We ran derived from VASP (r²SCAN) and from harmonic phonons (PBEsol) on TaTiB₄ in No. 71 and found that its CV per unit volume at 298 K from PBEsol harmonic phonons is 2.87 MJ/(m³·K).
When CuAu-type IrNb is calculated with PBEsol, the ΔEf is -0.55 eV atom⁻¹.
We ran r²SCAN+D4 on ZnBiO₂Cl in No. 129 and found that its largest atom-resolved magnetic moment is 0.05 μ_B, its μ0M is 0.01 T and its absolute value of the spin polarization at EF is 66 %.
When K₂CdTe₂O₆ in No. 166 is calculated with r²SCAN, the density is 4.57 g cm⁻³ and the atomization energy per atom is 3.65 eV atom⁻¹.
When Bi₄PO₄Cl in No. 12 is calculated with PBEsol (remark: doubtful: the gap is so narrow that the bands may be inverted), the hole effective mass (harmonic mean over directions) is 0.379 m0.
We ran r²SCAN+U on Li2NiMnO4 in P2/m and found that its density is 4.62 g cm⁻³ and its signed distance to the hull of all other phases (positive above) is 37 meV/atom.
When B2 WTa is calculated with r²SCAN, the electron-phonon mass enhancement parameter λ is 0.467 and the mean free path of electrons at 300 K is 10.71 nm.
When α-quartz BeF₂ is calculated with r²SCAN, the me* is 0.65 m0.
We ran r²SCAN+D4 on HCl in No. 176 and found that its electric field gradient Vzz at the Cl site is 30.12 10²¹ V/m², its field-gradient asymmetry (Vxx − Vyy)/Vzz at the Cl nucleus is 0.11, its ³⁵Cl nuclear quadrupole resonance frequency is 29.81 MHz and its CQ(³⁵Cl) is 59.51 MHz.
When Hf2Li in I4/mmm is calculated with RPBE, the DOS within ~0.2 eV of EF is 0.573 states/eV per atom and the mean carrier speed at the Fermi energy is 3.847 10⁵ m/s.
When rock-salt CaSe in Fm-3m is calculated with HSE06, the computed direct band gap is 4.04 eV, the density is 3.76 g cm⁻³ and the signed distance to the hull of all other phases (positive above) is -1161 meV/atom. Experiment gives it a smallest direct gap of 4.9 eV (NaCl structure, 2 K, at X) and a density of 3.8 g/cm³.
When PbHgSr in No. 186 is calculated with PET-OMAD, Reuss's bound at 300 K (on a structure that the potential relaxed and DFT didn't), the Reuss bulk modulus at 300 K from a machine-learning interatomic potential is 28 GPa.
We ran r²SCAN on RhOs₂Pa₃P₃ in No. 156 (wavelength: 633, thickness: 10) and found that its lowest plasma energy ħω_p over all polarisations is 2.09 eV, its power reflection coefficient at 633 nm is 55 %, its Q_LSP (−ε′/ε″) at 633 nm is 0.00, its CIE L* is 78, its a* value is 2 and its b* is 2.
When a sheet of In2SeS in P-3m1 (1 layer) is calculated with HSE06, the computed electronic band gap is 2.63 eV.
We ran PBE on Li₂NaF₃ in No. 139 (uniaxial [001] strain of +1%) and found that its E_strained − E_unstrained is 0.152 meV/atom and its uniaxial stress σ (positive in tension) is 0.831 GPa.
We ran HSE06@PBE on GaAlN2 in P3m1 and found that its computed electronic band gap is 4.20 eV.